Computed values

r²SCAN+rVV10 gives CrVTe4 (C2/m) (remark: metallic, and in good metals electrons carry most of the heat) a B/G of 2.13, a compressional wave velocity of 3.11 km/s, a shear sound velocity of 1.67 km/s, a Debye-averaged speed of sound of 1.87 km/s, a T_Debye of 188 K and a lower limit of lattice thermal conductivity of 0.41 W/(m·K).

r²SCAN predicts that tantalum tungsten carbide (TaWC) (P4/nmm, #129) has a calculated band gap of 0.00 eV.

HSE06 predicts that thallium yttrium oxide (TlYO3) (P63cm, #185) has a calculated band gap of 2.28 eV.

r²SCAN+U predicts that cesium lanthanum copper oxide (CsLaCuO3) (C2/m, #12) has a formation energy from the elements of -2.23 eV atom⁻¹.

r²SCAN predicts that Sr2Ag2In (C2/m) has a spectral width of the indefinite-permittivity range of 0.00 eV and an average interband ε₂ between 800 and 2500 nm of 38.

r²SCAN predicts that calcium yttrium aluminum oxide (CaYAl3O7) (P21, #4) (remark: signs depend on the cell's orientation) has a piezoelectric modulus e14 of 0.01 C/m2, a piezoelectric modulus e16 of 0.14 C/m2, a piezoelectric modulus e21 of -0.07 C/m2, a piezoelectric modulus e22 of -0.16 C/m2, a piezoelectric modulus e23 of -0.30 C/m2 and a piezoelectric modulus e25 of 0.37 C/m2.

r²SCAN shifted to the HSE06 gap predicts that silver trifluoride (AgF3) (Im-3, #204) has a refractive index extrapolated to infinite wavelength of 3.20, a high-frequency dielectric constant of 10.2, an index of refraction at 589 nm of 5.39, a direct absorption onset at α = 1 μm⁻¹ of 2.32 eV, a calculated excess of the optical onset over the energy gap of 0.31 eV and a direct absorption onset at α = 10 μm⁻¹ of 2.32 eV.

r²SCAN+rVV10 predicts that Ag(001) on N-ended Ta2N(11−21) (ε-Fe2N structure) has a work of separation of 1.58 J/m2, an adhesion work (no more than twice the surface energy of the metal) of 1.58 J/m2, a Young–Dupré contact angle of 77 degrees and an interface spacing of 1.78 angstrom.

HSE06 predicts that calcium molybdenum nitride (CaMoN2) (P63/mmc, #194) has a V/N of 11.0 A^3/atom.

r²SCAN+rVV10 predicts that lithium calcium iridium chloride (Li2CaIrCl8) (P-1, #2) has a hole eff. mass (3° from bc-plane normal) of 7.7 m_e, an effective mass of holes at 5° to the ab-plane normal of 14 m_e and an effective mass of holes at 5° to the b-axis of 43 m_e.

PBEsol predicts that sodium uranium nitride (NaUN4) (R-3m, #166) has a V/N of 12.9 A^3/atom.

MACE-MPA-0 (machine-learned potential) gives Ca substituting for Ti in TiO2-II (Pbcn) (1 in 8) a substitution energy of 4.20 eV.

PBEsol gives Ti3Pt intermetallic (P63/mmc, #194) (remark: without LO-TO splitting) an ω_max(Γ) of 314 cm^-1.

r²SCAN predicts that Mg2TiO4 (Pbam) has an electron effective mass along the c axis of 0.80 m_e and an electron effective mass along the b axis of 30 m_e.

r²SCAN gives Pt3Ga2Bi (Cmcm) a ρλ figure of merit along the worst transport axis of 17.1 ×10⁻¹⁶ Ω m².

r²SCAN predicts that aluminum gallium nitride (AlGaN2) (R3m, #160) (-0.8% biaxial strain in the (0001) plane) has a strain along the (0001) plane normal of 0.314 %.